r2SCAN run on Zr2Zn2Al [Cmmm, no. 65] finished: volume = 17.8 Å3/atom
r2SCAN+rVV10 run on CsSnS3 [P-1] finished: volume = 30.2 Å3/atom
r2SCAN run on Zr4ZnGaN2 [P-6m2] finished: volume = 16.2 Å3/atom
r2SCAN run on Mn3Pt4Ga [I4/mmm, no. 139] finished: volume = 14.7 Å3/atom
HSE06 run on MgLiCuGeSTe3 [P1, no. 1] finished: volume = 26.8 Å3/atom
r2SCAN+rVV10 run on Mo2ZrSnS8 [P2/m, no. 10] finished: volume = 20.6 Å3/atom
r2SCAN run on Hf2InN [P63/mmc] finished: volume = 16.7 Å3/atom
PET-OMAD-S+D3(BJ) (machine-learned potential) run on C2H6Zn [P21/c] finished: volume = 8.7 Å3/atom